Simulation summary

AgPaSe3 (Cmcm, #63) by r²SCAN+rVV10 → magnetic moment 0.00 μB/formula unit
WCo2P3 (P-6m2, #187) by r2SCAN meta-GGA → magnetic moment 0.00 μB/formula unit
Ba4HfCr3O12 (Cmmm, #65) by PBE+U (remark: another spin order may be lower) → magnetic moment 6.02 μB/formula unit
V2WO7 (P21/c, #14) by r²SCAN+U+rVV10 → magnetic moment 2.0 μB/formula unit
Na3MnCl5 (I4/mcm, #140) by DFT (PBEsol) (remark: another spin order may be lower) → magnetic moment 5.00 μB/formula unit
Sc6Ta5Re3N16 (Amm2, #38) by DFT (PBEsol) → magnetic moment 0.00 μB/formula unit
InB3O6 (Ibam, #72) by r2SCAN meta-GGA → magnetic moment 0.00 μB/formula unit
BaMgPF (P4/nmm, #129) by HSE06 hybrid DFT → magnetic moment 0.00 μB/formula unit
Ni9GaSi2 (P4/mmm, #123) by r2SCAN meta-GGA → magnetic moment 1.4 μB/formula unit
Na3Sr3GaAs4 (P63mc) by r2SCAN meta-GGA → magnetic moment 0.00 μB/formula unit
Fe6AlGe (P4/mmm, #123) by r2SCAN meta-GGA → magnetic moment 15.00 μB/formula unit
Sr3Cr2O8 (R-3m, #166) by BLYP → magnetic moment 2.00 μB/formula unit
Ba2MnMoO6 (P4/mmm) by r2SCAN meta-GGA (remark: another spin order may be lower) → magnetic moment 4.10 μB/formula unit
Sr3Be5ZnAs6 (P31m, #157) by r²SCANh → magnetic moment 0.00 μB/formula unit
NaGaS2 (I-42d) by vdW-DF3-opt2 → magnetic moment 0.00 μB/formula unit
Na2TiAs2 (Ibam, #72) by DFT (PBE) → magnetic moment 0.00 μB/formula unit
YPtAuCd (F-43m, #216) by r²SCAN+rVV10 → magnetic moment 0.00 μB/formula unit
SrNi2Nb2O9 (Aea2, #41) by r2SCAN meta-GGA (remark: another spin order may be lower) → magnetic moment 5.99 μB/formula unit
ZrNiSi3 (Cmmm, #65) by r2SCAN meta-GGA → magnetic moment 0.00 μB/formula unit
RbPdH4 (P4/mmm, #123) by r²SCAN+rVV10 → magnetic moment 0.00 μB/formula unit
Sc2ZrSe4S (C2/m) by r²SCAN+rVV10 → magnetic moment 0.00 μB/formula unit
Gd2NCl2 (P-3m1, #164) by r²SCAN+rVV10 (remark: the magnetic order is undecided) → magnetic moment 14.6 μB/formula unit
RbMnBi (P4/nmm, #129) by PBEsol+SOC (remark: not the ground state) → magnetic moment 4.49 μB/formula unit
PaO2Br (Cmcm, #63) by r²SCAN+rVV10 → magnetic moment 0.00 μB/formula unit